DFT results

Calculations on CrSbS2 [Pc] with HSE06 yield a calculated band gap E_g of 0.0 eV.

Calculations on HfZrTeSe [Pm] (1 + 1 superlattice) with HSE06 yield a calculated band gap E_g of 0.0 eV.

Calculations on ordered SrZr0.5Ti0.5O3 [C2/m] with r2SCAN+D3(BJ)-ATM yield a calculated band gap E_g of 3.1 eV.

With HSE06, we obtain for Pb3TeO4I2 [Amm2] a calculated band gap E_g of 2.6 eV.